CaTa2O6 (space group Pmc2_1, No. 26)
functional: r²SCAN
energy above the lowest-energy combination of other phases: 29 meV per atom